First-principles data

| Compound | Space group | Functional | net μ_spin (SOC) [μB per formula unit] |
|---|---|---|---|
| m = 4 monophosphate tungsten bronze W2O4(PO4) | - | r2SCAN+U | 0.94 |
| monoclinic Zr8ZnSn2 | C2/m, no. 12 | r²SCAN | 1.05 |